Simulation summary

Formula & Space group & Case & Theory & Remark & Result \\
\hline
ScFeMgO₄ & Imma, orthorhombic & at 600 kelvin & r2SCAN+U & - & a-axis lattice thermal conductivity of a single 100 nm grain 6.5 W m-1 K-1; lattice thermal conductivity κL of an individual 100 nm crystallite along the b axis 7.9 W m-1 K-1; κL along c in a single 100 nm grain 6.5 W m-1 K-1 \\
Ti₂ZrO₆ & P1, triclinic & (010) slab & r2SCAN & with the H2O split & H₂O adsorption energy at a metal or metalloid cation site -1.88 eV \\
wadeite (ZrK₂Si₃O₉) & - & valence-band holes & HSE06 + SOC & The holes are so heavy that they may hop rather than move in bands, which the calculation assumes & peak thermoelectric power factor per relaxation time at 300 K 14 ×10¹⁰ W/(m K² s); peak thermoelectric power factor per relaxation time at 600 K 20 ×10¹⁰ W/(m K² s); peak thermoelectric power factor per relaxation time at 900 K 22 ×10¹⁰ W/(m K² s) \\
C₆H₈B₂O₄ & P1̄, triclinic & - & r2SCAN+rVV10 & - & E_f -0.74 eV per atom \\
ZnS & P3m1, trigonal & (101̄0) biaxial strain, ε = -1% & PET-OMAD-S+D3(BJ) (machine-learned potential) & - & frequency of the lowest Γ-point optical mode (negative values denote imaginary frequencies) 32.03 cm⁻¹ \\
Rb₃ClI₂ & P3̄m1, trigonal & - & PBEsol & - & bulk modulus 12 GPa \\
RhRuMgPu & F4̄3m, cubic & - & r2SCAN & - & electron occupation of the 4d subshell per rhodium atom 8.3; centre of gravity of the occupied Rh 4d states with respect to the Fermi energy -2.85 eV \\
FeCoPd2Pt2 & Amm2 & - & r2SCAN & - & bulk modulus 207 GPa \\
Pb3CdSSe3 & Imm2 & - & rVV10 & - & frequency of the lowest Γ-point optical mode (negative values denote imaginary frequencies) 25.79 cm⁻¹ \\
indium(001)/Cu₂CdSiSe₄(010) contact & - & - & r2SCAN+rVV10 with HSE06 band edges & this method failed a lab check: a barrier's change between two metals on one substrate & Ec − EF at the interface 0.32 eV; EF − Ev at the interface 1.25 eV \\
MoO₃ & Pc, monoclinic & - & r2SCAN + SOC & - & intrinsic conductivity per unit relaxation time (σ/τ) at T = 900 K 0.00069 ×10¹⁸ per Ω m s \\
BeMn₆Nb₆Si₃As₂ & P321, trigonal & - & r2SCAN & - & bulk modulus 158 GPa \\
C₆H₄CsNO₃ & P2₁/c, monoclinic & Cl_O, Wyckoff 4e, x = 0.14, y = 0.49, z = 0.16 & r2SCAN+rVV10 with HSE06 band edges & further charges may be stable & no. of unpaired electrons for defect charge +1 0.00; no. of unpaired electrons for defect charge 0 1 \\
Rb4PtO4 & C2/m & - & r2SCAN & - & cohesive energy Ec including the spin-orbit interaction 3.40 eV per atom \\
SnZn₂Ag₄ & I4/mmm, tetragonal & - & r2SCAN & - & Fermi-level DOS projected onto Ag 4d orbitals (per eV per Ag atom) 0.042; Fermi-level DOS projected onto Zn 3d orbitals (per eV per Zn atom) 0.005; Fermi-level DOS projected onto Sn 5s orbitals (per eV per Sn atom) 0.047; Fermi-level DOS projected onto Sn 5p orbitals (per eV per Sn atom) 0.61 \\
AgSbSeS & R3m, rhombohedral & - & r2SCAN+rVV10 & - & ΔE_hull 124 meV atom⁻¹; cohesive energy 3.06 eV per atom; ρ_calc 5.35 g cm⁻³; formation energy E_f calculated with spin–orbit coupling (SOC) -0.116 eV per atom \\
C₄H₅N₃O₅ & P1̄, triclinic & - & TM & doubtful: it includes the strain energy of another functional's geometry & E_f -0.48 eV per atom \\
1T'-MoTe₂(001)/dinickel silicide (100) & - & - & r2SCAN+rVV10 & - & work of separation 1.31 J m⁻²; shortest nearest-neighbor distance across the interface 2.32 Å; contact potential across the interface 0.02 eV \\
nickel(100)/single-layer platinum disulfide & - & - & r2SCAN+rVV10 & the sheet didn't stay whole & work of adhesion W_adh for rigid separation 2.12 J m⁻²; vertical separation dz at the interface 1.87 Å; contact work function 5.07 eV; shift of the vacuum level caused by the 2D overlayer 0.279 eV \\
CoNi₄MgO₈ & P1̄, triclinic & - & r2SCAN+U & - & opposite-spin valence band edge below the VBM 0.12 eV; opposite-spin conduction band edge above the CBM 0.17 eV \\
ZnTi₂N MAX phase & - & - & Meep, on r2SCAN & - & extinction ratio of the wire-grid polariser at a wavelength of 365 nm 23.1 dB; TM transmittance of the wire-grid polarizer at 365 nm 65 % \\
TaRuO₅ & P2₁/c, monoclinic & - & r2SCAN+rVV10 & - & largest site-resolved magnetic moment 1.24 μB; μ_0M_s 0.00 T; absolute value of the spin polarization at EF 0.00 %; energy of the lowest non-ferromagnetic order relative to the ferromagnetic state -115 meV per magnetic atom \\
HfAgRbTe₃ & P2₁/m, monoclinic & - & r2SCAN+rVV10 shifted to the HSE06 gap & - & calculated energy difference ΔE (absorption onset minus band gap) 0.32 eV; E_onset (direct absorption, α = 10/μm) 2.31 eV; direct optical absorption coefficient α at λ = 589 nm 7.5 per μm; ideal solar conversion efficiency of a 0.5 micron thick PV cell without phonon-assisted absorption 19.4 % \\
KRbAsOF5 & Imm2 & - & MS-PBEl & - & average volume per atom 18.4 Å³/atom \\
NbNiZn & P-62m & - & r2SCAN & - & lightness in the CIE L*a*b* color space 80; a* value 1; CIELAB b* 0.00; CIE 1976 a,b chroma 1 \\
Mn3Ta2Se8 & Pbam & - & HSE06 & - & calculated spin-resolved band gap (one channel) 1.00 eV \\
2H-WTe₂ & P6₃/mmc, hexagonal & Sn_Te, 1 out of 16 & TM & doubtful: it includes the strain energy of another functional's geometry & energy of substitution 2.09 eV \\
MoSi2-type AlAu₂ & - & (001) biaxial strain, ε = +0.5% & r2SCAN & - & average volume per atom 16.5 Å³/atom \\
Ga₄AlNP₄ & R3m, rhombohedral & - & HSE06 & - & calculated lowest direct band-gap energy E_dir 0.920 eV \\
NiFrP₃O₉ & R32, rhombohedral & - & HSE06 & - & calculated energy band gap 6.21 eV \\
Cr₅Ba₅O₁₄ & P3̄m1, trigonal & (101̄0) slab, O (out of Ba₂CrO₂) termination above Ba₂CrO (out of Ba₂CrO₂) and O & r2SCAN & - & isotropic surface stress f (tensile positive) 0.6 N/m \\
CdMgSrBr₆ & P3̄1c, trigonal & - & r2SCAN + SOC & - & r²SCAN energy gap with spin-orbit interaction 3.99 eV \\